Calculated properties

r²SCAN with HSE06 band edges gives interstitial C in B-Ta2O5 (C2/c) (in the growth that favours it most) an E_f(q = +1, EF = E_VBM) of 2.08 eV, an E_f(q = 0, EF = E_VBM) of 5.02 eV, an E_f(q = -1, EF = E_VBM) of 8.81 eV and an E_f(q = -2, EF = E_VBM) of 12.76 eV.
r²SCAN+rVV10 with HSE06 band edges gives a substitutional vanadium impurity at the Cd site in ordered CdSe0.25S0.75 (R3m) (site 3a at 0 0 0) a charge-state transition level (+1/0) referenced to the VBM of 1.50 eV and a charge-state transition level (+1/0) under the CBM of 0.21 eV.
r2SCAN meta-GGA predicts that Ca10 Ge3 Pt7 (P63/mcm) has a nearest-neighbour Pt–Ge distance of 2.47 angstrom, a nearest-neighbour Ca–Pt distance of 2.90 angstrom and a nearest-neighbour Ca–Ge distance of 3.12 angstrom.
r2SCAN meta-GGA gives Cd1 O6 Sb2 (P-31m) (at 600 K) a 50% thermal conductivity accumulation frequency of 74 cm-1 and a 90% thermal conductivity accumulation frequency of 301 cm-1.
r²SCAN+rVV10 predicts that Ca2InBi4 (I4/mmm) has an electronic DOS at the Fermi energy of 0.39 per eV per atom.
r2SCAN meta-GGA predicts that In1 Yb1 (Pm-3m) (remark: metallic, and in good metals electrons carry most of the heat) has a Pugh's ductility index (B/G) of 1.94, a speed of sound (longitudinal) of 2.99 km/s, a speed of sound (transverse waves) of 1.65 km/s, an average speed of sound of 1.84 km/s, a Debye temperature TD of 183 K and an amorphous limit of the lattice thermal conductivity of 0.39 W m-1 K-1.
PBEsol+DMFT gives C1 Mo2 N3 Zr2 (Imm2) (+1% uniaxial strain along [010]) a calculated bandgap energy of 0.00 eV.
r²SCAN with HSE06 band edges predicts that a vacancy on the S sublattice in alpha-yttrium sulfide fluoride (remark: further charges may be stable) has a charge-state transition level (+2/+1) referenced to the VBM of 2.06 eV and a charge-state transition level (+2/+1) under the CBM of 0.22 eV.
r2SCAN meta-GGA predicts that MgS (magnesium sulphide) (R3m) has a vibrational frequency with the highest IR intensity of 338 cm-1, an intensity of the strongest IR band of 378 km/mol, a sum of IR intensities of 760 km/mol and a highest infrared-active longitudinal optical mode frequency of 434 cm-1. As measured, MgS (NaCl type, Fm-3m) has a zone-centre LO phonon of 430 cm⁻¹.
r2SCAN meta-GGA gives Ge1 La1 Ti1 (I4/mmm) a La-5d N(EF) per eV per La atom of 0.56, a La-4f N(EF) per eV per La atom of 0.046, a Ti-3d N(EF) per eV per Ti atom of 0.57, a Ge-4s N(EF) per eV per Ge atom of 0.003 and a Ge-4p N(EF) per eV per Ge atom of 0.12.
r2SCAN meta-GGA gives B2 Ca1 La1 Ni8 (P6/mmm) a formation enthalpy of -0.37 eV per atom.
PBE0 predicts that Al on Si's site next to P on Si's site in HfSiO4 (I41/amd) has a pairing energy ((Al_Si-P_Si)[+1] formed from Al_Si[0] + P_Si[+1], positive = bound) of 0.06 eV and a pairing energy ((Al_Si-P_Si)[0] formed from Al_Si[-1] + P_Si[+1], positive = bound) of 0.29 eV.